Computed values

Formula; Space group; Case; Theory; Remark; Specific surface energy [J/m²]
Ta2VC3; Immm; (001) surface, 9.3 Å film; r2SCAN; doubtful: it includes the strain energy of another functional's geometry; 3.58